Calculated properties

N5 Sr1 V1 Zr2 in P21/m
functional: DFT-r2SCAN
volume: 12.5 Å³ per atom

In3 K2 Mg5 in I4/mmm
functional: DFT-r2SCAN
plasma frequency: 4.01 eV
rms Fermi velocity: 7.77 ×10⁵ m/s
resistivity times mean free path: 24.3 ×10⁻¹⁶ Ω m²
lowest plasma frequency: 0.97 eV
highest plasma frequency: 4.87 eV
resistivity times mean free path along best axis: 16.6 ×10⁻¹⁶ Ω m²

AlH3 in R-3c, at 300 K
functional: DFT-r2SCAN
cubic forces at classical thermal displacements percent of harmonic: 19
four phonon percent of heat carrying phonons scattering: 5
tunnelling percent of conductivity: 0.00

Ca1 Ga6 Pd1 in P4/mmm
functional: DFT-HSE06
volume: 19.1 Å³ per atom